Calculated properties

BaZnF6 in R-3m
functional: r²SCAN
field gradient Vzz (Ba): -2.27 ×10²¹ V/m²
field gradient's asymmetry (Ba): 0.00
quadrupole coupling size (Ba): 13.0 MHz
highest NQR line (Ba): 6.49 MHz
field gradient Vzz (Zn): -0.48 ×10²¹ V/m²
field gradient's asymmetry (Zn): 0.00

Sr3IrO6 in R-3
functional: r²SCAN
field gradient Vzz (Sr): -3.28 ×10²¹ V/m²
field gradient's asymmetry (Sr): 0.77
quadrupole coupling size (Sr): 24.2 MHz
highest NQR line (Sr): 3.83 MHz